## tetragonal ScInSn₂ (P4/mmm)
DFT (r2SCAN) results
mean atoms-in-molecules (AIM) charge on Sc: 1.42 e
mean atoms-in-molecules (AIM) charge on In: -0.02 e
mean atoms-in-molecules (AIM) charge on Sn: -0.70 e